Simulation summary

Task: estimate the DFT (r2SCAN) result for RuLiO2 (Pnnm, No. 58).
Answer: shear modulus 116 GPa and Young's modulus 295 GPa

Task: estimate the DFT (r2SCAN) result for CuPdLaCa (Amm2, No. 38).
Answer: shear modulus 19.4 GPa, Young's modulus 51.8 GPa, Poisson ratio 0.34, density 5.91 g/cm³, hydrostatic bulk modulus 52.2 GPa and universal anisotropy index 0.26

Task: estimate the DFT (r2SCAN) result for NiBi2O6 (P42/mnm, No. 136).
Answer: shear modulus 67 GPa and Young's modulus 176 GPa

Q: What does DFT (r2SCAN) give for SnPtMg2 (Cmc21, No. 36)?
A: The shear modulus is 30.7 GPa, the Young's modulus is 82.0 GPa, the Poisson ratio is 0.34, the density is 7.52 g/cm³, the hydrostatic bulk modulus is 83.2 GPa and the universal anisotropy index is 0.67.

Task: estimate the r2SCAN+U result for CrVF5 (C2/c).
Answer: shear modulus 25.8 GPa, Young's modulus 70.3 GPa, Poisson ratio 0.36, density 3.60 g/cm³, hydrostatic bulk modulus 83.5 GPa and universal anisotropy index 25

Task: estimate the DFT (r2SCAN) result for Cr3GaN (P-4m2).
Answer: shear modulus 68 GPa and Young's modulus 173 GPa

Q: What does DFT (r2SCAN) give for Hf2Mg3 (R-3m, No. 166)?
A: The shear modulus is 26.6 GPa, the Young's modulus is 69.7 GPa, the Poisson ratio is 0.31, the density is 6.30 g/cm³, the hydrostatic bulk modulus is 61.2 GPa and the universal anisotropy index is 8.5.

Q: What does DFT (r2SCAN) give for La3SbO7 (Cmcm, No. 63)?
A: The shear modulus is 71.6 GPa, the Young's modulus is 185 GPa, the Poisson ratio is 0.29, the density is 6.41 g/cm³, the hydrostatic bulk modulus is 145 GPa and the universal anisotropy index is 0.11.

Q: What does DFT (r2SCAN) give for orthorhombic TiDy2O5?
A: The shear modulus is 73.1 GPa, the Young's modulus is 189 GPa, the Poisson ratio is 0.29, the density is 7.04 g/cm³, the hydrostatic bulk modulus is 151 GPa and the universal anisotropy index is 0.21.

Q: What does DFT (r2SCAN) give for Pd2Ni3 (R-3m, No. 166)?
A: The shear modulus is 78.7 GPa, the Young's modulus is 207 GPa, the Poisson ratio is 0.32, the density is 10.2 g/cm³, the hydrostatic bulk modulus is 187 GPa and the universal anisotropy index is 0.85.

Q: What does DFT (r2SCAN) give for CdHf15Ge16 (Cm, No. 8)?
A: The shear modulus is 56 GPa and the Young's modulus is 148 GPa.

Q: What does r2SCAN+rVV10 give for defect chalcopyrite In2CdTe4?
A: The shear modulus is 14.8 GPa, the Young's modulus is 37.9 GPa, the Poisson ratio is 0.28, the density is 5.73 g/cm³, the hydrostatic bulk modulus is 28.5 GPa and the universal anisotropy index is 1.0.
In experiments on it, the density is 5.9 g/cm³ (defect chalcopyrite).

Q: What does DFT (r2SCAN) give for Hf3TaMn4 (P4/mmm)?
A: The shear modulus is 68.6 GPa, the Young's modulus is 175 GPa, the Poisson ratio is 0.28, the density is 11.9 g/cm³, the hydrostatic bulk modulus is 129 GPa and the universal anisotropy index is 0.38.

Task: estimate the DFT (r2SCAN) result for RhGaO3 (P63/mmc, No. 194).
Answer: shear modulus 106 GPa and Young's modulus 275 GPa

Task: estimate the DFT (r2SCAN) result for Sn2Cu9Mg (P-4m2, No. 115).
Answer: shear modulus 47 GPa and Young's modulus 126 GPa

Task: estimate the DFT (r2SCAN) result for CuRhZr4 (Cmmm, No. 65).
Answer: shear modulus 51.1 GPa, Young's modulus 136 GPa, Poisson ratio 0.33, density 7.62 g/cm³, hydrostatic bulk modulus 129 GPa and universal anisotropy index 0.33